Formula & Symmetry & Functional & Magnetic moment [μB/atom] \\
\hline
In3W2Se7 & P-6 & r2SCAN+rVV10 & 0.00 \\